{"formula": "Ta6VMo", "sg": "I4/mmm", "xc": "DFT-r2SCAN", "states at the Fermi level per eV per atom of its element (Ta 5d)": 0.80, "states at the Fermi level per eV per atom of its element (V 3d)": 0.93, "states at the Fermi level per eV per atom of its element (Mo 4d)": 0.54}